First-principles data

La2MnPd3Sb4 in No. 115 by r²SCAN -> total magnetic moment 0.00 μB/formula unit
LiCaCeIr3 in No. 160 by r²SCAN -> total spin moment 0.00 μB per formula unit
Fe3Si5 in No. 118 by r²SCAN -> net magnetic moment 2.0 μB/formula unit
La2YRhO6 in No. 4 by r²SCAN -> net magnetic moment 0.00 μB/formula unit
Tl2ThF6 in No. 49 by r²SCAN -> net magnetisation 0.00 μB per formula unit
D022 VPt3 in No. 139 by OFR2 (remark: other calculations of this phase find no net moment) -> magnetic moment 0.91 μB/formula unit
SmTc2Si2 in No. 139 by r²SCAN (remark: 4f moments left out; the magnetic order is undecided) -> total magnetic moment 0.81 μB per formula unit
RbRh4O8 in C2/m by r²SCAN -> total magnetic moment 0.00 μB per formula unit
ZnPt7(SO4)8 in No. 2 by HSE06 -> net moment per formula unit 0.00 μB
Hf14Os20Ga11 in No. 87 by r²SCAN -> total magnetic moment 0.00 μB/formula unit
Fe3Co3Pt2 in No. 187 by r²SCAN -> net moment m per formula unit 15.19 μ_B
Mn2Fe6O11 in No. 1 by r2SCAN+U -> net moment m per formula unit 0.00 μ_B